DFT results

1. amorphous GeTeSe (atomic ratio Ge:Te:Se = 34:40:26): r2SCAN+rVV10 (remark: a learned potential made the glass) S_vib(300 K) 5.29 k_B per atom, zero-point energy 23.6 meV/atom
2. amorphous Si30.3P2.6O67.1: r2SCAN+rVV10 (remark: a learned potential made the glass) S_vib(300 K) 1.71 k_B per atom, zero-point energy 105 meV/atom
3. FeHfP glass (atomic ratio Fe:Hf:P = 73:9:18): DFT-r2SCAN (remark: a learned potential made the glass) S_vib(300 K) 3.55 k_B per atom, zero-point energy 38.5 meV/atom
4. amorphous In16.4Zn15.5Ga11.2O56.9: r2SCAN+rVV10 (remark: a learned potential made the glass) S_vib(300 K) 2.66 k_B per atom, zero-point energy 61.9 meV/atom